Formula; Symmetry; Theory; Remark; Result
PdCu5; Cmmm, orthorhombic; HISS; -; "volume of the unit cell 150.0 Å³; number of formula units Z 2; volume per atom 12.50 Å³"
BaSF; C2/m, monoclinic; DFT-r2SCAN; -; "volume of the unit cell 272.7 Å³; number of formula units Z 4"
tetragonal strontium zirconium oxide; I4/mcm, tetragonal; SevenNet-l3i5+D3(BJ) (machine-learned potential); -; "volume of the unit cell 282.5 Å³; number of formula units Z 4"
Cd3SeTe2; Imm2; WC; -; "volume of the unit cell (Z = 2) 387.4 Å³; volume per atom 32.29 Å³"
K2AlTlTe4; I-42m, tetragonal; DFT-PBEsol; -; "volume of the unit cell (16 atoms) 522.2 Å³; volume per atom 32.64 Å³"
BiSbSTe2; R3m; PBE+D3(BJ); -; volume of the unit cell (hexagonal axes, 15 atoms) 441.1 Å³
PrPt4In; F-43m; DFT-PBEsol; -; "volume of the unit cell 434.1 Å³; number of atoms in the cell 24"
LiTeO3F; C2/m, monoclinic; SevenNet-l3i5+D3(BJ) (machine-learned potential); doubtful: it relaxed to a cell whose proportions differ from the given one's by over 8%; "volume of the unit cell 341.6 Å³; number of formula units Z 4"
MgCo2Mn4O12; C2; r²SCAN+U+rVV10; -; "volume of the unit cell (38 atoms) 391.0 Å³; volume per atom 10.29 Å³"
Zn2SeTe; P3m1; DFT-r2SCAN; -; "volume of the unit cell (16 atoms) 409.8 Å³; volume per atom 25.62 Å³"
La3Pt2AuIn3; P-62m, hexagonal; HSE12s; -; "volume of the unit cell (9 atoms) 220.0 Å³; volume per atom 24.44 Å³"
AuFeOSe; Cmme, orthorhombic; SevenNet-0 (machine-learned potential); -; "volume of the unit cell 327.5 Å³; number of formula units Z 4"